Calculated properties

* 2H-WSe2 (P63/mmc), interstitial H: r2SCAN+rVV10 with HSE06 band edges zero-phonon transition energy for hole capture by the q = 0 defect 1.16 eV, Franck-Condon shift d_FC for capture of a hole by a center of charge 0 0.19 eV, average phonon energy for hole capture in charge state 0 27 meV, HR factor S, lower limit (h⁺ capture, charge state 0) 6.9, classical hole capture barrier from the configuration coordinate diagram (initial charge 0) 1.28 eV, PL peak position for radiative hole capture by the 0 charge state 0.98 eV